When the 99Ru Mössbauer effect in Ta2Ru3Pd3 [Pmmm, orthorhombic] is calculated with r²SCAN, the mean IS (vs. metallic Ru) is -0.11 mm/s. When the 99Ru Mössbauer effect in V4Ru5Zn [P4/mmm, tetragonal] is calculated with r²SCAN, the mean IS (vs. metallic Ru) is -0.02 mm/s.